First-principles data

At the r2SCAN+rVV10 level, NbVW$_{2}$ [Fm$\bar{3}$m] shows a unit cell volume of 248.9 Å³ and a number of atoms in the cell of 16.

According to DFT-r2SCAN, Ti2MoC3 [P63/mmc] has a unit cell volume of 121.2 Å³ and a number of formula units Z of 2.

At the DFT-PBEsol level, Ge$_{8}$Si$_{7}$C [R3m] shows a unit cell volume (hexagonal axes, Z = 3) of 967.9 Å³.

According to DFT-r2SCAN, CaPd$_{2}$In$_{5}$ [Immm] has a unit cell volume of 366.9 Å³, a number of formula units Z of 2 and a volume per atom of 22.93 Å³.

At the r2SCAN+U+rVV10 level, sodium manganese dioxide [Pnma] shows a unit cell volume (16 atoms) of 174.6 Å³.

According to DFT-PBEsol, PtCoGa [P-1] has a unit cell volume (6 atoms) of 78.50 Å³ and a volume per atom of 13.08 Å³.

According to DFT-PBEsol, YO$_{2}$ [C2/m] has a unit cell volume (12 atoms) of 151.6 Å³ and a volume per atom of 12.63 Å³.

According to r2SCAN+D3(BJ), CuAlTi2O6 [R3] has a unit cell volume (hexagonal axes, Z = 3) of 290.3 Å³.

At the DFT-r2SCAN level, HfMnRuRh [F-43m] shows a unit cell volume (Z = 4) of 247.1 Å³ and a volume per atom of 15.45 Å³.

According to DFT (LDA), Na$_{4}$SnO$_{3}$ [Cc] has a unit cell volume of 504.2 Å³ and a number of formula units Z of 4.

According to DFT-HSE06, HfPtZn [Cmcm] has a unit cell volume (12 atoms) of 206.4 Å³ and a volume per atom of 17.20 Å³.

According to DFT-HSE06, Nb$_{2}$Ru$_{2}$CN$_{2}$ [Imm2] has a unit cell volume (Z = 2) of 155.2 Å³.

According to DFT-PBEsol, NiCu5Al6 [Cmmm] has a unit cell volume of 303.6 Å³, a number of atoms in the cell of 24 and a volume per atom of 12.65 Å³.

At the DFT-PBEsol level, HgPtF6 [R-3] shows a unit cell volume (hexagonal axes, Z = 3) of 341.5 Å³.

According to DFT-PBEsol, Ca$_{4}$Se$_{3}$O [Pm$\bar{3}$m] has a unit cell volume of 183.7 Å³ and a number of atoms in the cell of 8.

According to r2SCAN+rVV10, Ta$_{2}$WO$_{7}$ [P2$_{1}$/c] has a unit cell volume of 461.6 Å³, a number of formula units Z of 4 and a volume per atom of 11.54 Å³.